SnPd12Sc3 in P4/mmm, 119Sn Mössbauer resonance by DFT-r2SCAN → Sn isomer shift δ (vs. CaSnO3 or SnO2) 1.75 mm/s, electric quadrupole splitting at the tin nucleus 0.02 mm/s, EFG Vzz (Sn) -0.26 ×10²¹ V/m², η of the EFG at Sn 0.00
Ba2VO4 in P21/c by r2SCAN+U → rms displacement of O along the a axis at 298 K 0.121 Å, root-mean-square displacement of oxygen atoms along b at 298 K 0.114 Å, rms thermal displacement of O atoms parallel to c at 298 K 0.127 Å
C10H9CuN3O6PV in P-1 by r2SCAN+rVV10 → per-atom electron population of the occupied H(1s) states 0.6, H 1s-band center vs. VBM (occupied states) -6.28 eV
Ca3Lu4O9 in R32 by DFT-r2SCAN → formation enthalpy -3.50 eV per atom
P6/mmm LaCu2(0001) on I-4 Ni3P(110) by r2SCAN+rVV10 → separation work 2.71 J m-2, shortest nearest-neighbor distance across the interface 2.33 Å, contact potential difference (CPD) -0.551 eV
Mn2YGeC in Cmcm by DFT-r2SCAN → net spin moment 0.00 μ_B/atom
InSc2S in R-3m by PET-MAD-S 1.6 (machine-learned potential) → formation enthalpy -1.32 eV per atom
Mo4NbHf in Cmmm by DFT-r2SCAN → cell volume per atom 16.8 Å^3/atom
trigonal La2O3 (0001)/hexagonal Ru (0001) interface by r2SCAN+rVV10 (remark: this method missed its lab check) → zero-frequency relative permittivity of the film in the normal direction 25.3
Zr3Co7Ni2 in R-3m by DFT-r2SCAN → calculated band gap Eg 0.00 eV
Ta2VMn3 in P63/mmc by rSCAN (remark: doubtful: it includes the strain energy of another functional's geometry) → formation enthalpy -0.14 eV per atom
Ga3AuCa2 in Fmmm by DFT-r2SCAN → absorptive part of the interband relative permittivity at 0.5 eV 35, absorptive part of the interband relative permittivity at 0.75 eV 22, absorptive part of the interband relative permittivity at 1 eV 22, absorptive part of the interband relative permittivity at 1.25 eV 18, absorptive part of the interband relative permittivity at 1.5 eV 17, absorptive part of the interband relative permittivity at 2 eV 18